DFT results

formula  symmetry  method  total DOS at the Fermi energy calculated with SOC [per eV per atom]  E_coh (SOC) [eV per atom]
ZrTaNbIr  F-43m, no. 216  DFT (r2SCAN)  0.77  6.92